hexagonal PtCa6P2 [P-62m, No. 189] was studied in r2SCAN+rVV10, where its states at the Fermi level equals 0.45 per eV per atom.
Within DFT-r2SCAN, orthorhombic SnGa6Cu6 [Immm, No. 71] is found to have a states at the Fermi level of 0.30 per eV per atom.
CaLaRu2Ge2 [P4mm] was studied in DFT-r2SCAN, where its states at the Fermi level equals 0.61 per eV per atom.
TiMo3Ga2C2 [P3m1] was studied in DFT-r2SCAN, where its states at the Fermi level equals 0.42 per eV per atom.
Within DFT-r2SCAN, MnZr4Se8 [C2/m] is found to have a states at the Fermi level of 0.33 per eV per atom.
Within DFT-r2SCAN, Sr3Sn5 [Cmcm] is found to have a states at the Fermi level of 0.40 per eV per atom.
monoclinic Sc6GeSe5 [C2/m, No. 12] was studied in DFT-r2SCAN, where its states at the Fermi level equals 0.51 per eV per atom.
rhombohedral Ti2PSe [R3m, No. 160] was studied in DFT-r2SCAN, where its states at the Fermi level equals 0.65 per eV per atom.
Within DFT-r2SCAN, tetragonal Ga5Ba2Ge3 [P-4m2, No. 115] is found to have a states at the Fermi level of 0.25 per eV per atom.
Within DFT-r2SCAN, tetragonal Os2EuP2 [I4/mmm, No. 139] is found to have a states at the Fermi level of 0.47 per eV per atom.
Within DFT-r2SCAN, Y3Al3Ge2 [Cmcm] is found to have a states at the Fermi level of 0.39 per eV per atom.
Within DFT-r2SCAN, orthorhombic Pd3RhY4 [Pmm2, No. 25] is found to have a states at the Fermi level of 0.64 per eV per atom.
orthorhombic Bi2CuBa [Cmcm, No. 63] was studied in r2SCAN+rVV10, where its states at the Fermi level equals 0.34 per eV per atom.
Ni3Pt [Cmcm] was studied in DFT-r2SCAN, where its states at the Fermi level equals 1.11 per eV per atom.
Within DFT-r2SCAN, orthorhombic Sc4C2As [Cmcm, No. 63] is found to have a states at the Fermi level of 0.17 per eV per atom.
Within DFT-r2SCAN, hexagonal InRhHo [P-62m, No. 189] is found to have a states at the Fermi level of 0.58 per eV per atom.
monoclinic Hf6CN5 [C2/m, No. 12] was studied in DFT-r2SCAN, where its states at the Fermi level equals 0.25 per eV per atom.
Within DFT-r2SCAN, orthorhombic NiNdGe2 [Cmcm, No. 63] is found to have a states at the Fermi level of 0.42 per eV per atom.
cubic Rh12Ce4Si [Im-3m, No. 229] was studied in DFT-r2SCAN, where its states at the Fermi level equals 0.94 per eV per atom.
Within r2SCAN+rVV10, monoclinic Bi14Cd8Ba11 [C2/m, No. 12] is found to have a states at the Fermi level of 0.12 per eV per atom.
Within DFT-r2SCAN, rhombohedral IrNi3Ca2 [R-3m, No. 166] is found to have a states at the Fermi level of 0.52 per eV per atom.
monoclinic Ti5InSe8 [C2/m, No. 12] was studied in DFT-r2SCAN, where its states at the Fermi level equals 0.36 per eV per atom.
cubic IrCr4W [F-43m, No. 216] was studied in DFT-r2SCAN, where its states at the Fermi level equals 0.95 per eV per atom.
trigonal Ti3O [P-31c, No. 163] was studied in DFT-r2SCAN, where its states at the Fermi level equals 0.53 per eV per atom.
monoclinic CoPaLi2H8 [P2/m, No. 10] was studied in DFT-r2SCAN, where its states at the Fermi level equals 0.18 per eV per atom.
Within DFT-r2SCAN, orthorhombic CuTiSi [Pnma, No. 62] is found to have a states at the Fermi level of 0.56 per eV per atom.
monoclinic Co3YLa5 [C2/m, No. 12] was studied in DFT-r2SCAN, where its states at the Fermi level equals 0.72 per eV per atom.
orthorhombic PtLi2H2 [Immm, No. 71] was studied in DFT-r2SCAN, where its states at the Fermi level equals 0.069 per eV per atom.
tetragonal In2Pd5Ti [I4/mmm, No. 139] was studied in DFT-r2SCAN, where its states at the Fermi level equals 0.26 per eV per atom.
Within DFT-r2SCAN, orthorhombic PtSrSi2 [Cmcm, No. 63] is found to have a states at the Fermi level of 0.40 per eV per atom.
orthorhombic ordered CoGa0.25Al0.75 [Pmmm, No. 47] was studied in DFT-r2SCAN, where its states at the Fermi level equals 0.19 per eV per atom.
Within DFT-r2SCAN, rhombohedral Au4Sc3Y [R-3m, No. 166] is found to have a states at the Fermi level of 0.56 per eV per atom.